DFT results

Hg2GeSiAs4 in I-4 by r²SCAN0 → conventional cell volume 385.1 Å³, number of formula units Z 2
O4SiTa in P3 by r2SCAN → conventional cell volume 506.2 Å³, number of atoms in the cell 36, volume per atom 14.06 Å³
aragonite (CCaO3) by r2SCAN → conventional cell volume (Z = 4) 224.2 Å³
BiInO2 in P6_3/mmc by r2SCAN → conventional cell volume (8 atoms) 134.3 Å³
Pt2S6SeTeZr2 in Cm by r²SCAN+D3(BJ) → conventional cell volume 532.7 Å³, number of formula units Z 2, volume per atom 22.20 Å³
Co2NiSi2 in R3m by r2SCAN → conventional cell volume (hexagonal axes) 158.2 Å³, number of formula units Z 3
AgF12Li11 in Pmmm by r2SCAN → conventional cell volume 210.2 Å³, number of formula units Z 1
Au2O4SnZn in P-3m1 by WC → conventional cell volume (8 atoms) 112.6 Å³
InLu2N4Sc in P4/mmm by PET-MAD-S 1.6 (machine-learned potential) → conventional cell volume (8 atoms) 100.8 Å³, volume per atom 12.59 Å³
CdPbTe2 in I4/mcm by MACE-MPA-0 (machine-learned potential) → conventional cell volume 498.3 Å³, number of formula units Z 4
TaMo2S2Se4 in P3m1 by r²SCAN+rVV10 → conventional cell volume 181.8 Å³, number of atoms in the cell 9
F6LiRbZr in P312 by WC → conventional cell volume (9 atoms) 157.5 Å³
TaNb4C5 in P-6m2 by PET-OMat-S (machine-learned potential) → conventional cell volume 117.2 Å³, number of formula units Z 1
Hf3O8Sn in I-42m by r²SCAN+D3(BJ)-ATM → conventional cell volume 267.7 Å³, number of formula units Z 2
ScB3N4 in Pm by GFN1-xTB (tight binding) → conventional cell volume 61.80 Å³, number of formula units Z 1
Ba2O6RuSc in Fm-3m by r²SCAN+rVV10 → conventional cell volume 534.4 Å³, number of formula units Z 4